Computed values

At the HSE06+SOC level, positive charge carriers (holes) in GaS$_2$ [P$\bar{1}$, No. 2] shows a highest power factor over relaxation time (300 K) of 15 ×10¹⁰ W/(m K² s), a highest power factor over relaxation time (600 K) of 24 ×10¹⁰ W/(m K² s) and a highest power factor over relaxation time (900 K) of 28 ×10¹⁰ W/(m K² s). According to HSE06+SOC, positive charge carriers (holes) in barium diuranate (BaU$_2$O$_7$) [I4$_1$/amd, No. 141] (remark: The holes are so heavy that they may hop rather than move in bands, which the calculation assumes) has a highest power factor over relaxation time (300 K) of 9.8 ×10¹⁰ W/(m K² s), a highest power factor over relaxation time (600 K) of 9.9 ×10¹⁰ W/(m K² s) and a highest power factor over relaxation time (900 K) of 9.2 ×10¹⁰ W/(m K² s). According to r2SCAN+SOC, holes in cubic SrSnO3 [Pm-3m] has a highest power factor over relaxation time (300 K) of 31 ×10¹⁰ W/(m K² s), a highest power factor over relaxation time (600 K) of 61 ×10¹⁰ W/(m K² s) and a highest power factor over relaxation time (900 K) of 81 ×10¹⁰ W/(m K² s). At the r2SCAN+SOC level, electrons in LaMoO5 [P21/c] shows a highest power factor over relaxation time (300 K) of 7.4 ×10¹⁰ W/(m K² s), a highest power factor over relaxation time (600 K) of 10 ×10¹⁰ W/(m K² s) and a highest power factor over relaxation time (900 K) of 10 ×10¹⁰ W/(m K² s). According to HSE06+SOC, positive charge carriers (holes) in KSb$_2$ [C2/m, No. 12] has a highest power factor over relaxation time (300 K) of 22 ×10¹⁰ W/(m K² s), a highest power factor over relaxation time (600 K) of 39 ×10¹⁰ W/(m K² s) and a highest power factor over relaxation time (900 K) of 49 ×10¹⁰ W/(m K² s). At the HSE06+SOC level, CB electrons in Ba$_5$SeS$_4$ [Immm, No. 71] shows a highest power factor over relaxation time (300 K) of 9.7 ×10¹⁰ W/(m K² s), a highest power factor over relaxation time (600 K) of 28 ×10¹⁰ W/(m K² s) and a highest power factor over relaxation time (900 K) of 52 ×10¹⁰ W/(m K² s). At the HSE06+SOC level, CB electrons in BaAlH$_5$ [Pna2$_1$, No. 33] shows a highest power factor over relaxation time (300 K) of 26 ×10¹⁰ W/(m K² s), a highest power factor over relaxation time (600 K) of 51 ×10¹⁰ W/(m K² s) and a highest power factor over relaxation time (900 K) of 64 ×10¹⁰ W/(m K² s). At the HSE06+SOC level, CB electrons in zinc azide (Zn(N$_3$)$_2$) [C2, No. 5] shows a highest power factor over relaxation time (300 K) of 11 ×10¹⁰ W/(m K² s), a highest power factor over relaxation time (600 K) of 19 ×10¹⁰ W/(m K² s) and a highest power factor over relaxation time (900 K) of 21 ×10¹⁰ W/(m K² s). According to r2SCAN+SOC, electrons in CaO2 [Immm] has a highest power factor over relaxation time (300 K) of 17 ×10¹⁰ W/(m K² s), a highest power factor over relaxation time (600 K) of 49 ×10¹⁰ W/(m K² s) and a highest power factor over relaxation time (900 K) of 80 ×10¹⁰ W/(m K² s). According to r2SCAN+SOC, holes in ZnTiF6 [R-3] has a highest power factor over relaxation time (300 K) of 33 ×10¹⁰ W/(m K² s), a highest power factor over relaxation time (600 K) of 43 ×10¹⁰ W/(m K² s) and a highest power factor over relaxation time (900 K) of 42 ×10¹⁰ W/(m K² s). At the r2SCAN+SOC level, CB electrons in cesium tetrachloroaluminate (CsAlCl$_4$) [Pnma, No. 62] shows a highest power factor over relaxation time (300 K) of 2.7 ×10¹⁰ W/(m K² s), a highest power factor over relaxation time (600 K) of 7.5 ×10¹⁰ W/(m K² s) and a highest power factor over relaxation time (900 K) of 13 ×10¹⁰ W/(m K² s). According to r2SCAN+SOC, positive charge carriers (holes) in YRhTe [F$\bar{4}$3m, No. 216] (remark: The undoped crystal's own electrons and holes change the coefficient by 10 μV/K or more up to 10¹⁹ per cm³ at 900 K, and the second set's often at heavier doping and lower temperature too. Those values hang on the gap, and on giving electrons and holes the same relaxation time. r2SCAN usually makes a gap too narrow. HSE06 gives these bands a gap of 0.79 eV) has a highest power factor over relaxation time (300 K) of 5.3 ×10¹⁰ W/(m K² s), a highest power factor over relaxation time (600 K) of 20 ×10¹⁰ W/(m K² s) and a highest power factor over relaxation time (900 K) of 41 ×10¹⁰ W/(m K² s). According to r2SCAN+SOC, CB electrons in hafnium diselenide (HfSe$_2$) [R$\bar{3}$m, No. 166] (remark: The undoped crystal's own electrons and holes change the coefficient by 10 μV/K or more up to 10¹⁸ per cm³ at 600 K and up to 10¹⁹ at 900 K, and the second set's often at heavier doping and lower temperature too. Those values hang on the gap, and on giving electrons and holes the same relaxation time. r2SCAN usually makes a gap too narrow. HSE06 gives these bands a gap of 0.83 eV) has a highest power factor over relaxation time (300 K) of 16 ×10¹⁰ W/(m K² s), a highest power factor over relaxation time (600 K) of 44 ×10¹⁰ W/(m K² s) and a highest power factor over relaxation time (900 K) of 81 ×10¹⁰ W/(m K² s). At the r2SCAN+SOC level, CB electrons in Ba$_4$Bi$_2$O [I4mm, No. 107] (remark: The undoped crystal's own electrons and holes change the coefficient by 10 μV/K or more up to 10¹⁸ per cm³ at 600 K and up to 10¹⁹ at 900 K, and the second set's often at heavier doping and lower temperature too. Those values hang on the gap, and on giving electrons and holes the same relaxation time. r2SCAN usually makes a gap too narrow. HSE06 gives these bands a gap of 0.49 eV) shows a highest power factor over relaxation time (300 K) of 4.6 ×10¹⁰ W/(m K² s) and a highest power factor over relaxation time (900 K) of 27 ×10¹⁰ W/(m K² s). At the r2SCAN+SOC level, holes in WO3 [Pbcn] shows a highest power factor over relaxation time (300 K) of 29 ×10¹⁰ W/(m K² s), a highest power factor over relaxation time (600 K) of 58 ×10¹⁰ W/(m K² s) and a highest power factor over relaxation time (900 K) of 74 ×10¹⁰ W/(m K² s). At the HSE06+SOC level, CB electrons in ZrNiGe [Pnma, No. 62] shows a highest power factor over relaxation time (300 K) of 11 ×10¹⁰ W/(m K² s), a highest power factor over relaxation time (600 K) of 26 ×10¹⁰ W/(m K² s) and a highest power factor over relaxation time (900 K) of 36 ×10¹⁰ W/(m K² s).